1. Ba₃H₅I (space group Cmcm, No. 63): r2SCAN cell volume (Z = 4) 790.6 Å³, volume per atom 21.96 Å³
2. NbMnIrAl (space group F-43m, No. 216): r2SCAN+rVV10 cell volume 224.0 Å³, number of formula units Z 4
3. MgZnO₂ (space group P-3m1, No. 164): optB86b-vdW+U cell volume 110.0 Å³, number of formula units Z 3
4. UWB₄ (space group Cmmm, No. 65): HSE06 (remark: doubtful) cell volume 253.7 Å³, number of formula units Z 4, volume per atom 10.57 Å³